DFT results

1. CrAu8 in I4/mmm: r²SCAN magnetization 0.34 T, spin polarization of the density of states at the Fermi level -18 %
2. Fe₃Co₂ in R3̄m: r²SCAN magnetization 2.47 T, spin polarization of the density of states at the Fermi level -38 % [measured: Co0.4Fe0.6 (alloy): saturation magnetisation = 2.43 T (film, electrodeposited with boron reducer, annealed at 200 C)]
3. SrCaRh in Cmce: r²SCAN magnetization 0.020 T, spin polarization of the density of states at the Fermi level -42 %
4. Ce₃NCl₃ in P2₁/m: r²SCAN magnetization 0.24 T, spin polarization of the density of states at the Fermi level 88 %
5. KNa₂ThF₈ in I4̄m2: r²SCAN magnetization 0.063 T, spin polarization of the density of states at the Fermi level -100 %
6. Na₃Ag₂Cl₆ in R3̄m: r2SCAN+rVV10 magnetization 0.048 T, spin polarization of the density of states at the Fermi level -93 %
7. CoNi₂ in C2/m: r²SCAN magnetization 1.22 T, spin polarization of the density of states at the Fermi level -72 %
8. MnRh₆In₅ in Cmmm: r²SCAN magnetization 0.29 T, spin polarization of the density of states at the Fermi level 15 %
9. AgCuInCl₆ in C2: r²SCAN magnetization 0.056 T
10. Li₂MnScSe₄ in P2/m: r²SCAN magnetization 0.29 T, spin polarization of the density of states at the Fermi level 100 %
11. Ni9Pd2Pt in P4/mmm: r²SCAN magnetization 0.69 T, spin polarization of the density of states at the Fermi level -77 %
12. Sc4Co3Pt in R-3m: r²SCAN magnetization 0.12 T, spin polarization of the density of states at the Fermi level 47 %
13. TiNiAl in Amm2: r²SCAN magnetization 0.25 T, spin polarization of the density of states at the Fermi level 11 %
14. LaYMg₃ in Imma: r²SCAN magnetization 0.015 T, spin polarization of the density of states at the Fermi level -2 %
15. calcite-type CrBO₃: r2SCAN+U magnetization 0.81 T
16. Sr₂Ni₈P in Amm2: r²SCAN magnetization 0.17 T, spin polarization of the density of states at the Fermi level -37 %
17. Cs4NaPu3O12 in I4/m: r2SCAN+U magnetization 0.17 T
18. V₃Co₄B₇ in Cmcm: r²SCAN magnetization 0.32 T, spin polarization of the density of states at the Fermi level -8 %
19. Ti3Ta3Sn2 in Pmm2: r²SCAN magnetization 0.29 T, spin polarization of the density of states at the Fermi level 7 %
20. MnCoIr₆ in P4/mmm: r²SCAN magnetization 0.063 T, spin polarization of the density of states at the Fermi level -33 %
21. Y2Fe2Co15 in R-3m: r²SCAN magnetization 1.47 T, spin polarization of the density of states at the Fermi level -54 %
22. RbTlNpBr₆ in P3̄1c: r2SCAN+U magnetization 0.094 T
23. Al₃Pu(BO₃)₄ in C2: r²SCAN magnetization 0.32 T
24. ZnCrSiO₅ in P1̄: r2SCAN+U magnetization 0.27 T
25. Ba₂Eu(AsO₄)₂ in R3̄m: r²SCAN magnetization 0.41 T
26. AlMoBr₇ in Pc: r2SCAN+U+rVV10 magnetization 0.077 T
27. PtCrO₄ in I4₁md: r²SCAN magnetization 0.38 T, spin polarization of the density of states at the Fermi level 100 %
28. CaMg₂VF₈ in Cmmm: r2SCAN+U magnetization 0.23 T
29. Ba₄NpS₆ in R3̄c: r2SCAN+rVV10 magnetization 0.11 T
30. LaZnC in C2/m: r²SCAN magnetization 0.042 T, spin polarization of the density of states at the Fermi level -9 %
31. ordered Sc₃In₀.₇₅Al₀.₂₅ in P4/mmm: r²SCAN magnetization 0.24 T, spin polarization of the density of states at the Fermi level 68 %
32. ordered Ba₀.₃₇₅Sr₀.₅Ca₀.₁₂₅ in Immm: r²SCAN magnetization 0.007 T, spin polarization of the density of states at the Fermi level 14 %